monoclinic ordered CdSn₀.₅Ge₀.₅P₁.₅As₀.₅ in Pc by OFR2 (remark: doubtful: it includes the strain energy of another functional's geometry) → energy relative to the P1 order 45.63 meV/atom